DFT results

compound; symmetry; system; method; remark; result
diamond-cubic Ge; -; migration of the tantalum interstitial, q=+2, unpaired electrons: 3; r²SCAN; -; energy barrier for three-dimensional migration 1.34 eV
ordered Sn0.125Ge0.875; P-43m; germanium vacancy diffusion, path: the easiest; r²SCAN on a learned potential's paths; -; diffusion barrier 0.92 eV
β-Si3N4; -; vacancy-mediated carbon diffusion on the nitrogen sublattice, q=0; RPA+ on HSE06's orbitals; "In r2SCAN a form with the empty site further from the guest, or the host further rearranged, lies up to 0.4 eV below the lowest compact form; The program warned of excitonic_instability at the lowest form or on the highest hop, so an electronic state may not be the lowest; At the highest saddle the closed shell isn't the lowest electronic state; this method missed its lab check"; migration energy (at least along the [0 0 1] direction) 5.16 eV
AlInBa2O5; P6_3/mmc; barium vacancy diffusion, ion charge: 2, path: the easiest; HSE06 on a learned potential's paths; -; diffusion barrier 1.65 eV
zincblende ZnSe; -; migration of the carbon interstitial, q=0, unpaired electrons: 2; CCSD(T) embedded in RPA+; "If the spin changes on the way, to 0 unpaired electrons, the barrier in r2SCAN could be as low as 0.99 eV; If the spin changes on the way, to 0 unpaired electrons, the barrier in HSE06 could be as low as 0.88 eV; In r2SCAN, in the smaller cell, this record's own spin lies at only 0.86 eV at the highest saddle of the path with 0 unpaired electrons; The program warned of embedding_orbital_count_uncertain; this method missed its lab check"; migration barrier in all three dimensions 1.35 eV
bixbyite Y2O3; -; vacancy-mediated silicon diffusion on the yttrium sublattice, q=-2; r²SCAN; this method missed its lab check; migration barrier in all three dimensions 2.80 eV
wurtzite GaN; -; migration of the gold interstitial, q=+1; HSE06; this method missed its lab check; migration barrier in the (0 0 1) plane 1.11 eV
AgCu2F6; C2/m; Ag migration by the vacancy mechanism, path: the easiest; r²SCAN on a learned potential's paths; -; diffusion barrier 1.19 eV
wurtzite AlN; -; migration of the gold interstitial, q=+1; RPA+ on r²SCAN's orbitals; this method missed its lab check; migration barrier in the (0 0 1) plane 1.23 eV
rocksalt MgO; -; migration of the lithium interstitial, q=+1; r²SCAN; this method missed its lab check; migration barrier in all three dimensions 1.46 eV
garnet Al5Y3O12; -; migration of the cobalt interstitial, q=+3, unpaired electrons: 4; RPA+ on HSE06's orbitals; this method missed its lab check; migration barrier in all three dimensions 1.06 eV
ZnS; F-43m; Al migration by the interstitial mechanism, zinc-blende, charge +3; r²SCAN; In r2SCAN a form with the displaced host atom further from the guest, or the host further rearranged, lies up to 0.3 eV below the lowest compact form; energy barrier for three-dimensional migration 1.69 eV